MgCdSi2S6 (#146) by MACE-MPA-0 (machine-learned potential) => cell volume (hexagonal axes) 562.3 Å³, number of atoms in the cell 30
Th(CN2)2 (I4/mcm) by r2SCAN+rVV10 => unit cell volume (Z = 4) 360.4 Å³
Na6Si2O7 (#1) by r2SCAN => unit cell volume (Z = 1) 191.8 Å³
Al2CS (#115) by PET-OMAD-S+D3(BJ) (machine-learned potential) => cell volume V (Z = 1) 59.35 Å³
ZrPtGa (#194) by PBEsol => unit cell volume (Z = 2) 100.3 Å³, volume per atom 16.72 Å³
BeAg2GeTe3Se (#1) by PET-OMAD-S (machine-learned potential) => unit cell volume (8 atoms) 211.9 Å³
Mo3Ag2Cu3 (#38) by PET-MAD-S 1.6 (machine-learned potential) => unit cell volume 237.9 Å³, number of formula units Z 2
Er2O2(SeO4) (I41/acd) by r2SCAN+rVV10 => unit cell volume (72 atoms) 867.6 Å³
PdCo2B (Cmcm) by r2SCAN (remark: doubtful) => unit-cell volume (Z = 4) 167.3 Å³
Cd8STe7 (#47) by PET-OMAD-S (machine-learned potential) => unit cell volume (16 atoms) 417.5 Å³
Ba3CdCr4(PO4)8 (#1) by r2SCAN+U => unit-cell volume (48 atoms) 625.4 Å³
V4ZnAlC2 (P-6m2) by r2SCAN => unit-cell volume (8 atoms) 94.75 Å³, volume per atom 11.84 Å³
La3Al4 (#71) by r2SCAN => cell volume (Z = 2) 394.7 Å³
Sr3GaN3 (#176) by PBEsol => cell volume 262.9 Å³, number of formula units Z 2
Mg2Hg3S4Se (#160) by PBEsol => unit-cell volume (hexagonal axes) 757.9 Å³, number of formula units Z 3
Zn2AuGaO4 (#160) by r2SCAN => unit cell volume (hexagonal axes, 24 atoms) 287.3 Å³
ZnCd4S2Se3 (#160) by r2SCAN+rVV10 => cell volume V (hexagonal axes) 774.4 Å³, number of formula units Z 3
PdO2 (#164) by SCAN+rVV10 => unit cell volume (Z = 1) 33.30 Å³
HgCu2Bi (#59) by r2SCAN => unit-cell volume 157.9 Å³, number of atoms in the cell 8
FeCo2Ni (#187) by EAM (force field) => conventional cell volume 44.59 Å³, number of formula units Z 1
geikielite (MgTiO3) (R-3) by PBE => unit cell volume (hexagonal axes, 30 atoms) 316.1 Å³
CaVCo3B (#191) by PBE => volume of the unit cell 152.3 Å³, number of formula units Z 2, volume per atom 12.69 Å³
KMoCl4 (#2) by r2SCAN+rVV10 => unit-cell volume 292.0 Å³, number of atoms in the cell 12
LiCu3Cl4 (#121) by HSE06 => unit cell volume 325.0 Å³, number of formula units Z 2